GdPbPd6 (No. 225); r2SCAN; volume of the conventional unit cell 547.2 Å³; number of atoms in the cell 32
Mo2NiRu3 (No. 187); HSE06; unit-cell volume (6 atoms) 83.13 Å³
Ga2Al3N5 (Imm2); r2SCAN; unit cell volume 216.2 Å³; number of atoms in the cell 20
CeH5Ru (No. 71); r2SCAN; conventional cell volume 127.7 Å³; number of formula units Z 2
As2Zn3 (No. 137); HSE06; volume of the unit cell (Z = 8) 831.2 Å³
epsilon-NNb; r2SCAN; unit cell volume 86.56 Å³; number of formula units Z 4; volume per atom 10.82 Å³
C8FeNb4Sc3 (No. 166); PBEsol; unit cell volume (hexagonal axes, 48 atoms) 527.5 Å³
LaSc2Zn (P4mm); PET-OMat-S (machine-learned potential); volume of the conventional unit cell (Z = 1) 101.3 Å³
Ba2LaTaO6 (C2/m); PBEsol; cell volume (20 atoms) 317.0 Å³; volume per atom 15.85 Å³
K2O2Pb (No. 2); r²SCAN+rVV10; cell volume V 435.8 Å³; number of formula units Z 4
Al6NiPtTi4 (No. 44); r²SCAN+rVV10; unit-cell volume 359.0 Å³; number of atoms in the cell 24
CaCu2S2 (No. 164); HSE06; unit-cell volume 87.40 Å³; number of atoms in the cell 5
AlCu2InO4 (No. 164); PBE; unit-cell volume 97.77 Å³; number of formula units Z 1
Hf3O8Zr (No. 215); revPBE; unit-cell volume 136.7 Å³; number of formula units Z 1
Cd3Ga12O24V2 (No. 1); r²SCAN+U; unit cell volume 456.7 Å³; number of formula units Z 1; volume per atom 11.14 Å³
IrRu3Sr8 (No. 221); PBEsol; unit cell volume 361.3 Å³; number of atoms in the cell 12; volume per atom 30.11 Å³
B2FeO6V (No. 14); r²SCAN+U; conventional cell volume 180.0 Å³; number of formula units Z 2
Cd2TeS (P3m1); r²SCAN+rVV10; cell volume 118.4 Å³; number of formula units Z 1
AgHg2InSe4 (No. 121); r²SCAN+rVV10; unit-cell volume 452.8 Å³; number of formula units Z 2; volume per atom 28.30 Å³
NiAl2 (P-3m1); rVV10; unit cell volume (3 atoms) 41.58 Å³; volume per atom 13.86 Å³
PdPt3Se8 (No. 166); rev-vdW-DF2; unit cell volume (hexagonal axes) 809.3 Å³; number of formula units Z 3
As2Pd2Sr (No. 139); PBE; volume of the unit cell 203.9 Å³; number of atoms in the cell 10
Nb2Ni3Si4 (P-3m1); r2SCAN; volume of the unit cell (Z = 1) 128.7 Å³; volume per atom 14.30 Å³
BaLaPd2 (No. 123); r2SCAN; cell volume V 107.8 Å³; number of atoms in the cell 4